Task: estimate the anisotropic Eliashberg theory in PBEsol result for TaWC (space group P3m1).
Answer: superconducting critical temperature T<sub>c</sub> (anisotropic Migdal–Eliashberg) 0.0 K

Q: What does anisotropic Eliashberg theory in PBEsol give for LiIr<sub>3</sub> (space group Imm2)?
A: The superconducting critical temperature T<sub>c</sub> (anisotropic Migdal–Eliashberg) is 0.7 K.

Q: What does anisotropic Eliashberg theory in PBEsol give for Cu<sub>4</sub>CdIn (space group F-43m)?
A: The superconducting critical temperature T<sub>c</sub> (anisotropic Migdal–Eliashberg) is 0.2 K.

Q: What does anisotropic Eliashberg theory in PBEsol give for L10 PtZn?
A: The superconducting critical temperature T<sub>c</sub> (anisotropic Migdal–Eliashberg) is 0.0 K.

Q: What does anisotropic Eliashberg theory in PBEsol give for LaIrSi<sub>2</sub> (space group Cmcm)?
A: The superconducting critical temperature T<sub>c</sub> (anisotropic Migdal–Eliashberg) is 2.1 K.
Experiment gives it a superconducting temperature of 2.03 K (oC16 (CeNiSi2 type)).

Q: What does anisotropic Eliashberg theory in PBEsol give for PdAsS (space group Pmn2<sub>1</sub>)?
A: The superconducting critical temperature T<sub>c</sub> (anisotropic Migdal–Eliashberg) is 1.9 K.

Q: What does anisotropic Eliashberg theory in PBEsol give for InPb<sub>3</sub> (space group Pm-3m)?
A: The superconducting critical temperature T<sub>c</sub> (anisotropic Migdal–Eliashberg) is 4.9 K.

Q: What does anisotropic Eliashberg theory in PBEsol give for CoCu<sub>2</sub>Be<sub>2</sub> (space group I4/mmm)?
A: The superconducting critical temperature T<sub>c</sub> (anisotropic Migdal–Eliashberg) is 0.0 K.

Task: estimate the anisotropic Eliashberg theory in PBEsol result for LiAuBi (space group F-43m).
Answer: superconducting critical temperature T<sub>c</sub> (anisotropic Migdal–Eliashberg) 0.2 K

Task: estimate the anisotropic Eliashberg theory in PBEsol result for LuAu<sub>4</sub> (space group I4/m).
Answer: superconducting critical temperature T<sub>c</sub> (anisotropic Migdal–Eliashberg) 0.0 K

Q: What does anisotropic Eliashberg theory in PBEsol give for InTaS2 (space group P-6m2)?
A: The superconducting critical temperature T<sub>c</sub> (anisotropic Migdal–Eliashberg) is 0.8 K.

Q: What does anisotropic Eliashberg theory in PBEsol give for SrAuAl (space group P213)?
A: The superconducting critical temperature T<sub>c</sub> (anisotropic Migdal–Eliashberg) is 0.0 K.

Task: estimate the anisotropic Eliashberg theory in PBEsol result for BaPtCdIn2 (space group I4mm).
Answer: superconducting critical temperature T<sub>c</sub> (anisotropic Migdal–Eliashberg) 1.5 K

Q: What does anisotropic Eliashberg theory in PBEsol give for La3AlO (space group Pm-3m)?
A: The superconducting critical temperature T<sub>c</sub> (anisotropic Migdal–Eliashberg) is 0.0 K.

Q: What does anisotropic Eliashberg theory in PBEsol give for La<sub>3</sub>Mg (space group Pm-3m)?
A: The superconducting critical temperature T<sub>c</sub> (anisotropic Migdal–Eliashberg) is 6.6 K.

Q: What does anisotropic Eliashberg theory in PBEsol give for LaPd (space group Cmcm)?
A: The superconducting critical temperature T<sub>c</sub> (anisotropic Migdal–Eliashberg) is 0.2 K.

Q: What does anisotropic Eliashberg theory in PBEsol give for ReTcZn (space group P-3m1)?
A: The superconducting critical temperature T<sub>c</sub> (anisotropic Migdal–Eliashberg) is 2.1 K.

Q: What does anisotropic Eliashberg theory in PBEsol give for Mo<sub>2</sub>H<sub>3</sub> (space group P-3m1)?
A: The superconducting critical temperature T<sub>c</sub> (anisotropic Migdal–Eliashberg) is 0.5 K.

Task: estimate the anisotropic Eliashberg theory in PBEsol result for rock-salt TiN.
Answer: superconducting critical temperature T<sub>c</sub> (anisotropic Migdal–Eliashberg) 9.1 K
In experiments on it, the superconducting temperature is 5.49 K.

Task: estimate the anisotropic Eliashberg theory in PBEsol result for La<sub>2</sub>Cu (space group Pnma).
Answer: superconducting critical temperature T<sub>c</sub> (anisotropic Migdal–Eliashberg) 4.1 K

Task: estimate the anisotropic Eliashberg theory in PBEsol result for Ti<sub>2</sub>InN (space group R-3m).
Answer: superconducting critical temperature T<sub>c</sub> (anisotropic Migdal–Eliashberg) 6.3 K
Experimentally, Ti2InN (P63/mmc) has a superconducting temperature of 7.5 K.

Task: estimate the anisotropic Eliashberg theory in PBEsol result for Lu<sub>2</sub>RuTl (space group P4/mmm).
Answer: superconducting critical temperature T<sub>c</sub> (anisotropic Migdal–Eliashberg) 0.0 K

Q: What does anisotropic Eliashberg theory in PBEsol give for MgCdGa (space group F-43m)?
A: The superconducting critical temperature T<sub>c</sub> (anisotropic Migdal–Eliashberg) is 0.0 K.

Task: estimate the anisotropic Eliashberg theory in PBEsol result for SrPd<sub>2</sub>Cd<sub>2</sub> (space group I4/mmm).
Answer: superconducting critical temperature T<sub>c</sub> (anisotropic Migdal–Eliashberg) 0.0 K